DFT results

Compound & Space group & Functional & Result \\
\hline
orthorhombic TaMoB & Cmcm & r²SCAN+rVV10+SOC & volume of the unit cell 152.2 Å³; number of formula units Z 4; volume per atom 12.68 Å³ \\
tetragonal TiAs (titanium monoarsenide) & P4/nmm & MS1 & volume of the unit cell (4 atoms) 67.52 Å³; volume per atom 16.88 Å³ \\
hexagonal LiVTe₂ & P6₃/mmc & PET-MAD-S 1.6 (machine-learned potential) & volume of the unit cell 171.6 Å³; number of formula units Z 2; volume per atom 21.45 Å³ \\
trigonal PtPbAsO₆ & P312 & SG4 & volume of the unit cell (9 atoms) 114.6 Å³; volume per atom 12.73 Å³ \\
monoclinic Ge₂TeS₃ & C2 & HSE & volume of the unit cell 333.7 Å³; number of formula units Z 2 \\
orthorhombic perovskite TlCaCl3 & Pnma & r²SCAN+rVV10 & volume of the unit cell 546.2 Å³; number of formula units Z 4; volume per atom 27.31 Å³ \\
MgH2 & Fm-3m & GGA-PBEsol & volume of the unit cell 105.1 Å³; number of formula units Z 4 \\
HfV3 & P4/nmm & HISS & volume of the unit cell (Z = 2) 124.6 Å³ \\